DFT results

According to HISS, CuPdAg4 (C2/m, #12) has a unit cell volume of 196.3 Å³, a number of formula units Z of 2 and a volume per atom of 16.36 Å³.

At the DFT (PBE) level, AlPO4 (P21) shows a unit cell volume of 194.7 Å³ and a number of atoms in the cell of 12.

At the SOGGA11 level, In3GaPAs3 (Amm2, #38) shows a cell volume of 426.9 Å³ and a number of formula units Z of 2.

According to r2SCAN meta-GGA, RbOH (P4/nmm, #129) has a cell volume (Z = 2) of 94.50 Å³.

According to SCAN, CoAuCu2Sn4 (P3m1, #156) has a unit cell volume (Z = 1) of 148.2 Å³ and a volume per atom of 18.53 Å³.

At the r2SCAN meta-GGA level, La4CSeS (Imma) shows a cell volume V of 819.2 Å³ and a number of formula units Z of 4.

According to r2SCAN+rVV10, B2 AgCl has a volume of the unit cell (2 atoms) of 38.16 Å³.

According to r2SCAN meta-GGA, Li3Sc2 (I4/mmm, #139) has a unit cell volume (Z = 2) of 212.4 Å³.

According to r2SCAN+rVV10, CsLiMn2P2 (P4/nmm, #129) has a unit cell volume (12 atoms) of 254.2 Å³.

At the DFT (PBE) level, ilmenite-type MgSnO3 (R-3, #148) shows a conventional cell volume (hexagonal axes) of 351.0 Å³, a number of formula units Z of 6 and a volume per atom of 11.70 Å³.

At the r2SCAN meta-GGA level, RbPtH (Cmcm) shows a unit cell volume of 287.4 Å³, a number of formula units Z of 4 and a volume per atom of 23.95 Å³.

At the PBEsol+D3 level, BaSrCu2Si2 (P-3m1, #164) shows a unit cell volume (6 atoms) of 135.4 Å³.

According to DFT (PBEsol), LiSrZrNbO6 (F-43m, #216) has a cell volume V of 525.3 Å³ and a number of formula units Z of 4.

At the PET-MAD-S 1.6 (machine-learned potential) level, Mo2NbW5 (Cmmm, #65) shows a cell volume of 516.6 Å³, a number of formula units Z of 4 and a volume per atom of 16.14 Å³.

At the r2SCAN meta-GGA level, Au6Zn2Cu (P-1) shows a unit cell volume (9 atoms) of 144.5 Å³.

According to r2SCAN meta-GGA, MnPd2Zn3 (P4/mmm) has a cell volume V of 84.66 Å³ and a number of atoms in the cell of 6.